Computed values

Crystal & Space group & Method & Mean imaginary dielectric constant ε₂ due to interband transitions at wavelengths of 800 to 2500 nm \\
\hline
Th6C3N2H & C2/m & r2SCAN & 26 \\
GaZnHf$_{6}$ & P4/mmm, #123 & r2SCAN & 49 \\
Al$_{2}$Rh$_{4}$La$_{3}$ & C2/m, #12 & r2SCAN & 37 \\
LaMgScSn$_2$ & No. 119 & r2SCAN & 27 \\
ordered Ta$_{2}$Ga$_{0.5}$Al$_{0.5}$B & P$\bar{6}$m2, #187 & r2SCAN & 25 \\
Ga$_{5}$PtMg & P4/mmm, #123 & r2SCAN & 60 \\
Rh$_{3}$NiGe$_{4}$ & Pm, #6 & r2SCAN & 18 \\
Sn$_{2}$Zn$_{4}$Y$_{3}$ & C2/m, #12 & r2SCAN & 25 \\